- ErRh3Si2 [P6/mmm]: r2SCAN N_5d(E_F) of Er in states/(eV·Er atom) 0.27, N_4d(E_F) of Rh in states/(eV·Rh atom) 0.20, N_3p(E_F) of Si in states/(eV·Si atom) 0.20
- Ca4Pd3Ge [Pmm2]: r2SCAN N_3d(E_F) of Ca in states/(eV·Ca atom) 0.28, N_4d(E_F) of Pd in states/(eV·Pd atom) 0.14, N_4s(E_F) of Ge in states/(eV·Ge atom) 0.017, N_4p(E_F) of Ge in states/(eV·Ge atom) 1.00
- ordered Mg0.5Zn0.5 [Pm-3m]: r2SCAN N_3d(E_F) of Zn in states/(eV·Zn atom) 0.004
- Zr2NbAu [P4/mmm]: r2SCAN N_4d(E_F) of Zr in states/(eV·Zr atom) 0.97, N_4d(E_F) of Nb in states/(eV·Nb atom) 1.07, N_5d(E_F) of Au in states/(eV·Au atom) 0.15
- YNiP [P63/mmc]: r2SCAN N_4d(E_F) of Y in states/(eV·Y atom) 0.68, N_3d(E_F) of Ni in states/(eV·Ni atom) 0.36, N_3p(E_F) of P in states/(eV·P atom) 0.17
- TiV14Mo [Cmmm]: r2SCAN N_3d(E_F) of Ti in states/(eV·Ti atom) 1.18, N_3d(E_F) of V in states/(eV·V atom) 1.16, N_4d(E_F) of Mo in states/(eV·Mo atom) 0.53
- ScRuPdAl [Pmmm]: r2SCAN N_3d(E_F) of Sc in states/(eV·Sc atom) 0.24, N_4d(E_F) of Ru in states/(eV·Ru atom) 0.14, N_4d(E_F) of Pd in states/(eV·Pd atom) 0.056, N_3p(E_F) of Al in states/(eV·Al atom) 0.13
- Ti2GaSb3 [P-4m2]: r2SCAN N_3d(E_F) of Ti in states/(eV·Ti atom) 0.84, N_4s(E_F) of Ga in states/(eV·Ga atom) 0.039, N_4p(E_F) of Ga in states/(eV·Ga atom) 0.20, N_5s(E_F) of Sb in states/(eV·Sb atom) 0.008, N_5p(E_F) of Sb in states/(eV·Sb atom) 0.16
- ordered YSe0.8S0.2 [I4/mmm]: r2SCAN N_4d(E_F) of Y in states/(eV·Y atom) 0.79, N_4p(E_F) of Se in states/(eV·Se atom) 0.080, N_3p(E_F) of S in states/(eV·S atom) 0.054
- Cs4LiMn3Br12 [Im-3m]: r2SCAN+U+rVV10 N_3d(E_F) of Mn in states/(eV·Mn atom) 0.35, N_4p(E_F) of Br in states/(eV·Br atom) 0.30
- TiPdAs [Pnma]: r2SCAN N_3d(E_F) of Ti in states/(eV·Ti atom) 0.73, N_4d(E_F) of Pd in states/(eV·Pd atom) 0.090, N_4s(E_F) of As in states/(eV·As atom) 0.010, N_4p(E_F) of As in states/(eV·As atom) 0.047
- ZnIn6Ga [Amm2]: r2SCAN N_3d(E_F) of Zn in states/(eV·Zn atom) 0.007, N_5s(E_F) of In in states/(eV·In atom) 0.13, N_5p(E_F) of In in states/(eV·In atom) 0.29, N_4s(E_F) of Ga in states/(eV·Ga atom) 0.11, N_4p(E_F) of Ga in states/(eV·Ga atom) 0.37
- NdCdTl [P63/mmc]: r2SCAN N_5d(E_F) of Nd in states/(eV·Nd atom) 0.92, N_4d(E_F) of Cd in states/(eV·Cd atom) 0.017, N_6s(E_F) of Tl in states/(eV·Tl atom) 0.010, N_6p(E_F) of Tl in states/(eV·Tl atom) 0.42
- YCuGa3 [I4mm]: r2SCAN N_4d(E_F) of Y in states/(eV·Y atom) 0.43, N_3d(E_F) of Cu in states/(eV·Cu atom) 0.062, N_4s(E_F) of Ga in states/(eV·Ga atom) 0.023, N_4p(E_F) of Ga in states/(eV·Ga atom) 0.18
- Hf3NiSi3 [C2/m]: r2SCAN N_5d(E_F) of Hf in states/(eV·Hf atom) 0.57, N_3d(E_F) of Ni in states/(eV·Ni atom) 0.38, N_3p(E_F) of Si in states/(eV·Si atom) 0.094
- InSnSe2 [I4mm]: r2SCAN+rVV10 N_5s(E_F) of In in states/(eV·In atom) 0.21, N_5p(E_F) of In in states/(eV·In atom) 0.10, N_5s(E_F) of Sn in states/(eV·Sn atom) 0.16, N_5p(E_F) of Sn in states/(eV·Sn atom) 0.15, N_4p(E_F) of Se in states/(eV·Se atom) 0.23
- Sc2InSi [Amm2]: r2SCAN N_3d(E_F) of Sc in states/(eV·Sc atom) 1.00, N_5s(E_F) of In in states/(eV·In atom) 0.011, N_5p(E_F) of In in states/(eV·In atom) 0.31, N_3p(E_F) of Si in states/(eV·Si atom) 0.17
- Ca3Ag2Au4 [C2/m]: r2SCAN N_3d(E_F) of Ca in states/(eV·Ca atom) 0.27, N_4d(E_F) of Ag in states/(eV·Ag atom) 0.028, N_5d(E_F) of Au in states/(eV·Au atom) 0.042
- La2Cu3Zn6 [P-62m]: r2SCAN N_5d(E_F) of La in states/(eV·La atom) 1.26, N_4f(E_F) of La in states/(eV·La atom) 0.12, N_3d(E_F) of Cu in states/(eV·Cu atom) 0.093, N_3d(E_F) of Zn in states/(eV·Zn atom) 0.009
- La6BiAs3P2 [C2/m]: r2SCAN+rVV10 N_5d(E_F) of La in states/(eV·La atom) 0.050, N_4f(E_F) of La in states/(eV·La atom) 0.009, N_6s(E_F) of Bi in states/(eV·Bi atom) 0.00, N_6p(E_F) of Bi in states/(eV·Bi atom) 0.11, N_4s(E_F) of As in states/(eV·As atom) 0.00, N_4p(E_F) of As in states/(eV·As atom) 0.031
- Nb14MoRu [Cmmm]: r2SCAN N_4d(E_F) of Nb in states/(eV·Nb atom) 0.94, N_4d(E_F) of Mo in states/(eV·Mo atom) 0.56, N_4d(E_F) of Ru in states/(eV·Ru atom) 0.42
- Ti2ZnAl [P4/mmm]: r2SCAN N_3d(E_F) of Ti in states/(eV·Ti atom) 0.71, N_3d(E_F) of Zn in states/(eV·Zn atom) 0.014, N_3p(E_F) of Al in states/(eV·Al atom) 0.13
- Y3MgCo2 [P4/mmm]: r2SCAN N_4d(E_F) of Y in states/(eV·Y atom) 0.45, N_3d(E_F) of Co in states/(eV·Co atom) 0.18
- Ni6ZnAl5 [Cmmm]: r2SCAN N_3d(E_F) of Ni in states/(eV·Ni atom) 0.51, N_3d(E_F) of Zn in states/(eV·Zn atom) 0.012, N_3p(E_F) of Al in states/(eV·Al atom) 0.27
- Sr2NiPt2 [Immm]: r2SCAN N_4d(E_F) of Sr in states/(eV·Sr atom) 0.21, N_3d(E_F) of Ni in states/(eV·Ni atom) 0.85, N_5d(E_F) of Pt in states/(eV·Pt atom) 0.25
- TiTeSe [P2/m]: r2SCAN+rVV10 N_3d(E_F) of Ti in states/(eV·Ti atom) 0.62, N_5s(E_F) of Te in states/(eV·Te atom) 0.006, N_5p(E_F) of Te in states/(eV·Te atom) 0.14, N_4p(E_F) of Se in states/(eV·Se atom) 0.092
- ScCoIrB2 [I-4m2]: r2SCAN N_3d(E_F) of Sc in states/(eV·Sc atom) 0.48, N_3d(E_F) of Co in states/(eV·Co atom) 0.59, N_5d(E_F) of Ir in states/(eV·Ir atom) 0.30, N_2p(E_F) of B in states/(eV·B atom) 0.15
- MnNi12Si3 [P4/mmm]: r2SCAN N_3d(E_F) of Mn in states/(eV·Mn atom) 0.22, N_3d(E_F) of Ni in states/(eV·Ni atom) 0.70, N_3p(E_F) of Si in states/(eV·Si atom) 0.16
- Sr3Rh2Pd2Sb4 [P-3m1]: r2SCAN+rVV10 N_4d(E_F) of Sr in states/(eV·Sr atom) 0.26, N_4d(E_F) of Rh in states/(eV·Rh atom) 0.67, N_4d(E_F) of Pd in states/(eV·Pd atom) 0.38, N_5s(E_F) of Sb in states/(eV·Sb atom) 0.029, N_5p(E_F) of Sb in states/(eV·Sb atom) 0.54
- ordered Hf0.5Zr0.5Cu3 [R-3]: r2SCAN N_5d(E_F) of Hf in states/(eV·Hf atom) 1.34, N_4d(E_F) of Zr in states/(eV·Zr atom) 1.55, N_3d(E_F) of Cu in states/(eV·Cu atom) 0.16
- YMg2Au2 [P2_1/m]: r2SCAN N_4d(E_F) of Y in states/(eV·Y atom) 0.94, N_5d(E_F) of Au in states/(eV·Au atom) 0.052
- CoNiCuGa [F-43m]: r2SCAN N_3d(E_F) of Co in states/(eV·Co atom) 0.59, N_3d(E_F) of Ni in states/(eV·Ni atom) 0.39, N_3d(E_F) of Cu in states/(eV·Cu atom) 0.16, N_4s(E_F) of Ga in states/(eV·Ga atom) 0.036, N_4p(E_F) of Ga in states/(eV·Ga atom) 0.24